Calculated properties

Q: What does r2SCAN meta-GGA give for zinc molybdate [C2/m, monoclinic]?
A: The volume of the unit cell is 643.2 Å³ and the number of formula units Z is 8.

Task: estimate the r²SCAN+U result for K₃Ag₂CoF₉ [P1̄, triclinic].
Answer: conventional cell volume (Z = 1) 229.2 Å³

Q: What does DFT-LDA give for tantalum diselenide [Pa3̄, cubic]?
A: The unit-cell volume is 247.5 Å³ and the number of formula units Z is 4.

Task: estimate the r²SCAN+rVV10 result for LiGaGeSe₄ [I4̄, tetragonal].
Answer: volume of the unit cell (14 atoms) 336.7 Å³ and volume per atom 24.05 Å³

Task: estimate the r2SCAN meta-GGA result for cubic potassium bismuthide.
Answer: cell volume (16 atoms) 637.8 Å³

Task: estimate the DFT (PBEsol) result for Zr₂VCu₃ [R3̄m, rhombohedral].
Answer: conventional cell volume (hexagonal axes) 269.7 Å³ and number of formula units Z 3

Task: estimate the r²SCAN+rVV10 result for CuBe₂GaS₄ [I4̄, tetragonal].
Answer: unit cell volume 259.5 Å³ and number of formula units Z 2

Task: estimate the r2SCAN meta-GGA result for MoN2 [P6422].
Answer: cell volume V 184.7 Å³ and number of atoms in the cell 9

Task: estimate the DFT (PBEsol) result for Y₄AuZn [P4/mmm, tetragonal].
Answer: cell volume V 152.8 Å³ and number of formula units Z 1

Q: What does r2SCAN meta-GGA give for LaNbNi₁₀ [Pmmm, orthorhombic]?
A: The unit cell volume (Z = 1) is 155.9 Å³.

Task: estimate the r2SCAN meta-GGA result for ZrFeCo2 [Fm-3m].
Answer: conventional cell volume (16 atoms) 224.0 Å³

Q: What does SevenNet-0 (machine-learned potential) give for InAlGaN₃ [Cc, monoclinic]?
A: The volume of the unit cell is 301.5 Å³, the number of formula units Z is 4 and the volume per atom is 12.56 Å³.

Q: What does rVV10 give for spinel zinc gallate?
A: The cell volume is 611.5 Å³ and the number of atoms in the cell is 56.

Q: What does MS2 give for cubic BaSnO3 [Pm-3m]?
A: The unit cell volume is 70.87 Å³ and the number of atoms in the cell is 5.

Q: What does SevenNet-0 (machine-learned potential) give for HfZr₃Se₈ [Amm2, orthorhombic]?
A: The cell volume V is 570.5 Å³ and the number of formula units Z is 2.

Task: estimate the HSE06 hybrid DFT result for ilmenite-type cobalt titanate.
Answer: volume of the conventional unit cell (hexagonal axes, 30 atoms) 307.8 Å³

Q: What does DFT (PBEsol) give for BeAu2SiS4 [I-4]?
A: The unit-cell volume is 293.4 Å³ and the number of atoms in the cell is 16.

Q: What does DFT (PBE) give for CSi₇ [P4̄3m, cubic]?
A: The cell volume (8 atoms) is 140.2 Å³ and the volume per atom is 17.52 Å³.

Q: What does rev-vdW-DF2 give for sperrylite (platinum diarsenide)?
A: The unit cell volume (Z = 4) is 219.7 Å³ and the volume per atom is 18.31 Å³.

Task: estimate the r²SCAN+rVV10 result for Ga₄B₉N₉Se₄ [P3m1, trigonal].
Answer: conventional cell volume (Z = 2) 727.5 Å³ and volume per atom 13.99 Å³

Task: estimate the r2SCAN meta-GGA result for RbSbS₂ [P1̄, triclinic].
Answer: unit-cell volume (16 atoms) 488.3 Å³

Task: estimate the DFT (PBE) result for LiMg₂MnO₄ [C2/c, monoclinic].
Answer: unit cell volume (Z = 4) 299.8 Å³

Task: estimate the PET-OMat-S (machine-learned potential) result for Cs₃KAu₂AsP [Pm, monoclinic].
Answer: unit cell volume 290.2 Å³, number of atoms in the cell 8 and volume per atom 36.27 Å³

Task: estimate the r2SCAN meta-GGA result for PuCu₆Ga₆ [Immm, orthorhombic].
Answer: unit cell volume (26 atoms) 375.7 Å³ and volume per atom 14.45 Å³

Task: estimate the r2SCAN meta-GGA result for Nb₄GaC₂P [P6̄m2, hexagonal].
Answer: unit cell volume (8 atoms) 112.7 Å³

Task: estimate the AM05 result for AuAlSiSe₄ [I4̄, tetragonal].
Answer: unit-cell volume 333.3 Å³ and number of formula units Z 2

Task: estimate the r2SCAN meta-GGA result for Mn₃Ni₄Cu₂Ga₃ [Immm, orthorhombic].
Answer: unit-cell volume 295.2 Å³ and number of formula units Z 2

Q: What does PET-MAD-S 1.6 (machine-learned potential) give for Ti2Mo2Ru [I4/mmm]?
A: The volume of the unit cell is 154.4 Å³, the number of atoms in the cell is 10 and the volume per atom is 15.44 Å³.

Task: estimate the r2SCAN meta-GGA result for YSc₄N₅ [I4/m, tetragonal].
Answer: volume of the conventional unit cell 241.4 Å³ and number of atoms in the cell 20

Q: What does PET-OMAD-S (machine-learned potential) give for GaAlSb2 [R-3m]?
A: The unit-cell volume (hexagonal axes) is 277.9 Å³ and the number of formula units Z is 3.

Q: What does DFT (PBEsol) give for SnHfSi2O8 [Imm2]?
A: The unit cell volume (Z = 2) is 242.1 Å³.

Task: estimate the PET-OMAD-S (machine-learned potential) result for Sc₄HfTiIr₆ [C2/m, monoclinic].
Answer: cell volume 387.5 Å³, number of formula units Z 2 and volume per atom 16.14 Å³